{"compound": "antiperovskite Ti₃InC", "space_group": "No. 221", "system": "temperature: 300", "method": "Boltzmann equation in r²SCAN", "⟨Γ/ω⟩ (phonon BTE, r2SCAN, 300 K) [%]": 0.50, "off-diagonal share of the lattice thermal conductivity at room temperature from r2SCAN Boltzmann transport [%]": 1.00}
{"compound": "Nb3N2", "space_group": "Immm", "system": "temperature: 300", "method": "Boltzmann equation in r²SCAN", "⟨Γ/ω⟩ (phonon BTE, r2SCAN, 300 K) [%]": 0.35, "off-diagonal share of the lattice thermal conductivity at room temperature from r2SCAN Boltzmann transport [%]": 0.37}